We ran r2SCAN on intermetallic La3Au5Zn6 in Immm and found that its nearest neighbours (Au–Zn) is 2.62 Å and its nearest neighbours (La–Zn) is 3.14 Å.
When Zr2VAuN (zirconium vanadium gold nitride) in P4/mmm is calculated with r2SCAN, the computed band gap is 0.0 eV.
When intermetallic ZnGa6Sn2 in C2/m is calculated with r2SCAN, the plasma frequency is 6.74 eV, the rms Fermi velocity is 10.1 ×10⁵ m/s, the resistivity times mean free path is 11.6 ×10⁻¹⁶ Ω m², the lowest plasma frequency is 6.04 eV, the highest plasma frequency is 7.09 eV and the resistivity times mean free path along best axis is 10.3 ×10⁻¹⁶ Ω m².
We ran r2SCAN + spin-orbit coupling on holes in MgSn(SO4)2 in C2/m and found that its highest power factor over relaxation time (300 K) is 12 ×10¹⁰ W/(m K² s), its highest power factor over relaxation time (600 K) is 22 ×10¹⁰ W/(m K² s) and its highest power factor over relaxation time (900 K) is 26 ×10¹⁰ W/(m K² s).
When intermetallic CoGa4 in I4/mmm is calculated with r2SCAN, the magnetic moment is 0.0 μB per atom.
We ran r2SCAN with HSE06 band edges on CuTe on diamond(001) (remark: this method failed its lab check) and found that its electron barrier is 4.29 eV and its hole barrier is 1.01 eV.
When the (001) surface of Na3AgTe2 in Ibam is calculated with r2SCAN+rVV10, the surface energy is 0.3 J/m².
We ran r2SCAN+rVV10 on P2 Te1 Y4 in R-3m and found that its plasma frequency is 2.44 eV, its rms Fermi velocity is 3.94 ×10⁵ m/s, its resistivity times mean free path is 34.2 ×10⁻¹⁶ Ω m², its lowest plasma frequency is 1.30 eV, its highest plasma frequency is 2.84 eV and its resistivity times mean free path along best axis is 25.2 ×10⁻¹⁶ Ω m².
We ran r2SCAN+rVV10 on RhSiSe3Cl in P21/m and found that its volume is 30 Å³ per atom.
When ordered YTe0.5S0.5 in R3m is calculated with r2SCAN, the density of states within about 0.2 eV of the Fermi level is 0.176 states/eV per atom, the mean Fermi velocity is 3.282 10⁵ m/s, the shear modulus (Hill average) is 48.96 GPa, the Young's modulus (Hill average) is 121.8 GPa, the energy relative to the P63/mmc structure is 15.37 meV/atom and the Poisson's ratio (Hill average) is 0.244.
We ran r2SCAN+U+rVV10 shifted to the HSE06 gap on Cl6 Mn1 Rb1 Sb1 in P312 and found that its refractive index at long wavelengths is 1.85, its electronic permittivity is 3.44, its refractive index at 589 nm is 1.92, its birefringence at long wavelengths is 0.043, its birefringence at 589 nm is 0.052 and its Abbe number is 18.
We ran r2SCAN on intermetallic ZrSn3 in Cmcm and found that its permittivity at 633 nm (ε1) is -0.24 and its permittivity at 633 nm (ε2) is 33.
When C22H20CdN6O10 in P-1 is calculated with r2SCAN+rVV10, the volume is 9 Å³ per atom.
When a-Al0.8La0.2O1.09N0.27 on 4H-SiC is calculated with dielectric-dependent PBE0 (remark: a learned potential made the glass), the computed insulator gap is 5.297 eV.
When USnO (uranium tin oxide) in P4/nmm is calculated with r2SCAN, the volume is 21 Å³ per atom.
When Bi4Al7CrO18 (bismuth aluminum chromium oxide) in P2 is calculated with r2SCAN+U, the sizes of spin moments (with spin-orbit coupling, Cr) is 2.40 μB and the net spin moment (with spin-orbit coupling) is 2.99 μB per formula unit.
We ran r2SCAN+SOC on Ti2PdSi2 (titanium palladium silicide) in Immm and found that its density of states within about 0.2 eV of the Fermi level is 0.695 states/eV per atom.
We ran PBEsol on B_O (6-fold site) in BaNb4O6 (barium niobium oxide) in P4/mmm (1 of 24 replaced) and found that its density of states within about 0.4 eV of the Fermi level is 0.269 states/eV per atom.
We ran r2SCAN+rVV10 with HSE06 band edges on P21/m HfSe3(001) on Pnma CaMnO3(001) and found that its valence offset (film less substrate) is 1.46 eV and its conduction offset (film less substrate) is 0.375 eV.
We ran PBEsol+DMFT at 600 K with a fixed double counting, paramagnetic on Fe2Co3Sn in P-3m1 (double counting: fixed, bands: pbesol, kelvin: 600) and found that its paramagnet's gap by DMFT is 0.0 eV, its paramagnet's largest lasting local moment along one axis by DMFT is 2.60 μB and its largest instantaneous local moment along one axis by DMFT is 2.80 μB.
When K2MoCl6 (potassium molybdenum chloride) in C2/m is calculated with r2SCAN+U+rVV10, the field gradient Vzz (K) is -0.29 ×10²¹ V/m², the field gradient's asymmetry (K) is 0.61, the quadrupole coupling size (K) is 0.427 MHz, the highest NQR line (K) is 0.226 MHz, the field gradient Vzz (Mo) is -14.3 ×10²¹ V/m² and the field gradient's asymmetry (Mo) is 0.63.
We ran HISS+SOC on α-GeTe (shear strain of +0.75% between the [0001] and [1-100] directions) and found that its lowest optical phonon at the zone centre (negative if imaginary) is 121.4 cm⁻¹.
When Br3 F1 Pu1 in P1 is calculated with r2SCAN+rVV10, the electrons per atom (filled shells, F 2p) is 5.4 and the band centre from the valence band top (filled shells, F 2p) is -4.63 eV.
When ordered AlAs0.25P0.75 in Pmm2 is calculated with MACE-MPA-0 (machine-learned potential), the lowest optical phonon at the zone centre (negative if imaginary) is 102.9 cm⁻¹.